Simulation summary

Within r²SCAN+U, Cu2CrF6 (space group Pnnm, no. 58) is found to have a N_3d(E_F) of Cu in states/(eV·Cu atom) of 1.57, a N_3d(E_F) of Cr in states/(eV·Cr atom) of 0.11 and a N_2p(E_F) of F in states/(eV·F atom) of 0.073. Ba2AuAl7 (space group P-4m2, no. 115) was studied in r²SCAN, where its N_5d(E_F) of Ba in states/(eV·Ba atom) equals 0.43, its N_5d(E_F) of Au in states/(eV·Au atom) equals 0.12 and its N_3p(E_F) of Al in states/(eV·Al atom) equals 0.30. Within r²SCAN, ZrVCo2 (space group Pnma, no. 62) is found to have a N_4d(E_F) of Zr in states/(eV·Zr atom) of 0.60, a N_3d(E_F) of V in states/(eV·V atom) of 0.68 and a N_3d(E_F) of Co in states/(eV·Co atom) of 0.57. Sc4Rh2Pt (space group R-3m, no. 166) was studied in r²SCAN, where its N_3d(E_F) of Sc in states/(eV·Sc atom) equals 0.52, its N_4d(E_F) of Rh in states/(eV·Rh atom) equals 0.14 and its N_5d(E_F) of Pt in states/(eV·Pt atom) equals 0.050. Within r²SCAN, La2Pd4Si3P (space group P4mm, no. 99) is found to have a N_5d(E_F) of La in states/(eV·La atom) of 0.55, a N_4f(E_F) of La in states/(eV·La atom) of 0.080, a N_4d(E_F) of Pd in states/(eV·Pd atom) of 0.30, a N_3p(E_F) of Si in states/(eV·Si atom) of 0.37 and a N_3p(E_F) of P in states/(eV·P atom) of 0.22. Within r²SCAN, Pd3Ag (space group Cmmm) is found to have a N_4d(E_F) of Pd in states/(eV·Pd atom) of 1.18 and a N_4d(E_F) of Ag in states/(eV·Ag atom) of 0.064. FeCo2 (space group P-3m1) was studied in r²SCAN, where its N_3d(E_F) of Fe in states/(eV·Fe atom) equals 0.58 and its N_3d(E_F) of Co in states/(eV·Co atom) equals 0.78. La6Co2Ge (space group Immm, no. 71) was studied in r²SCAN, where its N_5d(E_F) of La in states/(eV·La atom) equals 0.44, its N_4f(E_F) of La in states/(eV·La atom) equals 0.051, its N_3d(E_F) of Co in states/(eV·Co atom) equals 0.24, its N_4s(E_F) of Ge in states/(eV·Ge atom) equals 0.016 and its N_4p(E_F) of Ge in states/(eV·Ge atom) equals 0.18.